DFT results

C4H4O2 (P21) / r2SCAN+D3(BJ)-ATM (remark: doubtful) / directional harmonic mean hole mass ⟨1/mh*⟩⁻¹: 3.031 mₑ
Nb₄PTe₄ (Pbam, orthorhombic) / r2SCAN / bulk modulus B0: 18 GPa